Simulation summary

[r2SCAN+U] LiVBO4 (Cmcm): total magnetic moment = 0.00 μB per formula unit
[DFT-r2SCAN] CuNiCo5 (I4mm) (remark: another spin order may be lower): total magnetic moment = 9.96 μB per formula unit
[TASK] SnGdO (P4/nmm) (remark: other calculations of this phase find no net moment): total magnetic moment = 6.98 μB per formula unit
[r2SCAN+rVV10] Tb5Te4 (I4/m) (remark: 4f moments left out): total magnetic moment = 0.00 μB per formula unit
[DFT-r2SCAN] In3Zn3La3EuCa2 (Imm2) (remark: another spin order may be lower): total magnetic moment = 7.29 μB per formula unit
[DFT-PBE] Zn4Ni2Pd2La3 (Immm): total magnetic moment = 0.00 μB per formula unit
[PBE+U] CrSrBaO4 (Pna2_1) (remark: another spin order may be lower): total magnetic moment = 2.00 μB per formula unit
[DFT-r2SCAN] Pt3KSi (Cmcm): total magnetic moment = 0.00 μB per formula unit
[r2SCAN+rVV10] Fe4Ni (R-3m): total magnetic moment = 12.03 μB per formula unit
[DFT-PBE] Fe3Si (Pm-3n): total magnetic moment = 6.45 μB per formula unit
[DFT-r2SCAN] Ta2VNi6Ga3 (I4/mmm): total magnetic moment = 0.00 μB per formula unit
[DFT-r2SCAN] AlNbTi2 (I4/mmm): total magnetic moment = 0.00 μB per formula unit
[DFT-r2SCAN] InTl2La3Li3 (P-6): total magnetic moment = 0.00 μB per formula unit
[r2SCAN+rVV10] NH2F7 (Cmm2): total magnetic moment = 0.00 μB per formula unit
[DFT-r2SCAN] PdCs2Cl4 (P4/mmm): total magnetic moment = 0.00 μB per formula unit
[DFT-r2SCAN] AgK2Sb (Cmcm): total magnetic moment = 0.00 μB per formula unit
[DFT-r2SCAN] V2IrInO8 (C2/m): total magnetic moment = 0.00 μB per formula unit
[DFT-r2SCAN] Mg2LiF5 (P2_1/m): total magnetic moment = 0.00 μB per formula unit
[HSE12s] Cu2PuSi2 (I4/mmm) (remark: not the ground state): total magnetic moment = 5.01 μB per formula unit
[DFT-r2SCAN] Li3BaCd (Fmm2): total magnetic moment = 0.21 μB per formula unit
[DFT-r2SCAN] kappa-Ga2O3 (Pna21): total magnetic moment = 0.00 μB per formula unit
[DFT-r2SCAN] Ag2Se (P6_3/m): total magnetic moment = 0.00 μB per formula unit
[r2SCAN+rVV10] Bi8B27O36F9 (P1): total magnetic moment = 0.00 μB per formula unit
[DFT-r2SCAN] RbIn11P12F72 (P-3m1): total magnetic moment = 0.00 μB per formula unit